Computed values

Ho(CH3ON)2(HCO2)3 (C2); DFT-r2SCAN; largest clamped film e31f: 0.20 C/m²; largest harvesting figure: 0.7 GPa